Calculated properties

With r²SCAN, we obtain for Ca₂P₂S₆ (space group P2₁/c, No. 14) (at T = 300 K) a lattice thermal conductivity κ_L of 1.3 W m-1 K-1, an isotope-pure lattice thermal conductivity (LTC) of 1.3 W m-1 K-1, a lattice thermal conductivity of a polycrystal with 100 nm grains of 1.1 W m-1 K-1, a lattice thermal diffusivity (D_lat) of 0.81 mm²/s, a C_V per unit volume of 1.60 MJ/(m³ K) and a heat-capacity-weighted anharmonic phonon linewidth as a percentage of frequency of 2.7. With GGA-PBEsol, we obtain for Hf3TaN (space group Pm-3m) a cell volume per atom of 17.1 A^3/atom.